Ca2Ni2Sn3 (space group No. 12) | r2SCAN | real part of the relative permittivity at 633 nm: 0.23 | imaginary relative permittivity (2nk) at 633 nm: 18